First-principles data

Crystal & Space group & System & Functional & Binding energy of an extra beryllium atom to the host lattice [eV] & ΔV on adding one Be atom [Å^3] & Total magnetic moment of the cell with one extra Be atom relative to the pristine cell [μB] \\
\hline
Co7NiSi16 (cobalt nickel silicide) & Fm-3m, no. 225 & Be in an interstitial position (Be(i)) & r²SCAN & -0.84 & 3.3 & 0.00 \\
Zr6N5 (zirconium nitride) & C2/m, no. 12 & Be in an interstitial position (Be(i)) & r²SCAN & -1.32 & 7.5 & 0.00 \\